DFT results

Calculations on monoclinic CuO [C2/c] with r²SCAN yield an offset of the first spectral maximum above the first inflection of 0.5 eV.